Formula & Space group & Functional & Bulk modulus [GPa] \\
\hline
hexagonal V3Sr5O13 & P6_3/m, hexagonal & r2SCAN & 74 \\
triclinic C6H6CoNO3P & P-1, triclinic & r2SCAN+rVV10 & 20 \\
trigonal Al3GeTe2 & P3m1, trigonal & r2SCAN & 24 \\
LaPd7 & Fm-3m & r2SCAN & 146 \\
monoclinic Bi2RhCoTi2 & Pm, monoclinic & r2SCAN & 136 \\
hexagonal Zn3Ba2Si & P-6m2, hexagonal & PBEsol & 41 \\
Ni4Al3Ge & R3 & r2SCAN & 171 \\
AlZr2C MAX phase & - & r2SCAN & 132 \\
Nb6Cr5Al & Immm & r2SCAN & 158 \\
CaLaSe2 & P4/mmm & r2SCAN+rVV10 & 65 \\
tetragonal Ga3BP4 & P-4m2, tetragonal & PET-OMAD-S (machine-learned potential) & 97 \\
tetragonal Ag4Cu & I4/mmm, tetragonal & r2SCAN & 111 \\